DFT results

We ran MACE-MPA-0 (machine-learned potential) on Na2SrGeCl6 [R3] and found that its unit cell volume (hexagonal axes, 30 atoms) is 841.1 Å³.

When AuF [#63] is calculated with DFT (r2SCAN), the volume of the conventional unit cell (Z = 4) is 121.9 Å³ and the volume per atom is 15.24 Å³.